WC predicts that InGeO3 [P-31m, trigonal] has a unit-cell volume (10 atoms) of 149.0 Å³. GGA-PBEsol predicts that NaHSe [P21/m, monoclinic] has a unit cell volume (Z = 2) of 112.8 Å³. r2SCAN meta-GGA gives the zinc tin sulfide Zn2SnS4 [I-42m, tetragonal] a unit cell volume (14 atoms) of 315.5 Å³. r2SCAN meta-GGA predicts that Y3MgRhIr2In2 [Amm2] has a unit-cell volume of 377.3 Å³, a number of formula units Z of 2 and a volume per atom of 20.96 Å³. r²SCAN+U predicts that the indium vanadium oxide InVO3 [P-1, triclinic] has a volume of the conventional unit cell of 114.8 Å³ and a number of atoms in the cell of 10. r²SCAN+U predicts that the silver chromium fluoride AgCrF4 [P21/c, monoclinic] has a unit cell volume of 154.3 Å³ and a number of formula units Z of 2. r2SCAN meta-GGA gives Ge7C [Pmm2] a volume of the unit cell of 157.9 Å³ and a number of atoms in the cell of 8. SevenNet-0+D3(BJ) (machine-learned potential) gives the potassium sodium silver antimonide KNa4AgSb2 [R-3m, rhombohedral] a unit cell volume (hexagonal axes, Z = 3) of 659.5 Å³. r2SCAN meta-GGA predicts that the platinum germanide Pt4Ge5 [P-4c2, tetragonal] has a unit cell volume of 634.0 Å³ and a number of formula units Z of 4. r2SCAN meta-GGA predicts that Sr4Pd3Sn [Pmm2] has a unit cell volume (Z = 1) of 237.4 Å³. PET-OMAD-S (machine-learned potential) gives the cesium yttrium zinc selenide CsYZnSe3 [Cmcm, orthorhombic] a cell volume V (Z = 4) of 698.6 Å³. r2SCAN meta-GGA gives the plutonium silicide PuSi [Pnma, orthorhombic] a conventional cell volume (Z = 4) of 179.3 Å³ and a volume per atom of 22.42 Å³. BEEF-vdW predicts that intermetallic HfZrAl [P63/mmc, hexagonal] has a cell volume V (6 atoms) of 121.8 Å³. PW91 gives zero-dimensional perovskite PbCs4Br6 a volume of the unit cell (hexagonal axes, Z = 6) of 2993 Å³. r2SCAN meta-GGA gives the yttrium nickel germanide YNi2Ge2 [I4/mmm, tetragonal] a volume of the unit cell (10 atoms) of 159.0 Å³ and a volume per atom of 15.90 Å³. PET-OMat-S (machine-learned potential) predicts that Li2SiSO6 [R3, rhombohedral] has a volume of the unit cell (hexagonal axes) of 259.5 Å³, a number of atoms in the cell of 30 and a volume per atom of 8.651 Å³.